Calculated properties

When B$_{6}$MnO$_{18}$Sr$_{6}$Y (space group P$\bar{1}$, No. 2) (at a temperature of 600 K) is calculated with r2SCAN+U, the phonon frequency at 50% of cumulative κ$_{lat}$ (grain size 100 nm) is 57 cm^-1 and the phonon frequency at 90% of cumulative κ$_{lat}$ (grain size 100 nm) is 203 cm^-1.
When CrPZr (space group Pnma, No. 62) is calculated with r²SCAN, the logarithmic volume derivative of the magnetic moment is 1.47 and the bulk modulus (K) is 147 GPa.
When the (010) surface of Sr2Ir(OH)8 (space group P21/c) (ending in H over O, from the bulk band edges) is calculated with HSE06, the surface electron affinity is 3.1 eV.
We ran GGA-PBEsol on B20 cobalt monosilicide and found that its E$_{form}$ is -0.7 eV atom⁻¹. When CoSi (P213) is measured, the formation enthalpy is -100.8 kJ/mol (298 K).